| compound | symmetry | method | unit cell volume (hexagonal axes) [Å³] | number of atoms in the cell |
|---|---|---|---|---|
| BaGe2 | R-3m, #166 | PBEsol | 257.8 | 9 |